| Crystal | Space group | Theory | Result |
|---|---|---|---|
| tantalum molybdenum nitride (TaMoN2) | No. 25 | r²SCAN | volume of the unit cell (4 atoms) 41.74 Å³ |
| iron mononitride | No. 216 | r²SCAN | volume of the unit cell 87.60 Å³; number of atoms in the cell 8 |
| NiO | P42/mnm | WC | volume of the unit cell (8 atoms) 86.87 Å³ |
| MnAs2Se2 | P-3m1 | rev-vdW-DF2 | volume of the unit cell (Z = 1) 103.7 Å³; volume per atom 20.74 Å³ |